DFT results

formula	space group	lab value	method	result
CsFeCl₄ (caesium tetrachloroferrate(III))	Cmcm, #63	CsFeCl4 (BaSO4 type, Pnma): density = 2.74 g/cm³ (single crystal)	r²SCAN+U+rVV10	density 3.07 g/cm^3
NbOF₃ (niobium oxide trifluoride)	Fmmm, #69	-	r²SCAN+rVV10	atomic volume 13.3 Å3/atom
α-caustic soda	Cmcm, #63	-	HSE06+D3	magnetization M 0.00 μ_B/atom
Al₂NiFe	Fm3̄m, #225	-	DFT-r2SCAN	density 5.91 g/cm^3; E_coh 4.57 eV/atom; N(EF) 0.307 per eV per atom